Simulation summary

Compound & Method & Remark & Result \\
\hline
I4/mmm Tb2O2Te(101) on P-421m BaSe3(100) & r²SCAN+rVV10 & - & interface separation energy 0.454 J/m2; closest atomic contact across the interface 2.88 angstrom; interface dipole -1.35 eV \\
tetragonal BaZrN2(001) on an orthorhombic FeSe2(101) substrate & r²SCAN+rVV10 & - & interface separation energy 0.620 J/m2; closest atomic contact across the interface 3.36 angstrom; interface dipole -2.12 eV \\
film of Co(0001) on HfO2(111) (baddeleyite structure) & r²SCAN+rVV10 & this method failed a lab check: a work of adhesion's change between two substrates & work of interfacial separation per unit area 1.30 J/m2; metal–substrate work of adhesion Wa (not exceeding 2σ_metal) 1.30 J/m2; equilibrium wetting angle θeq 119 ° \\
orthorhombic SrRuO3(010) on an orthorhombic SiS2(110) substrate, fit 3 & r²SCAN+rVV10 & this method failed a lab check: work of separation & interface separation energy 0.701 J/m2 \\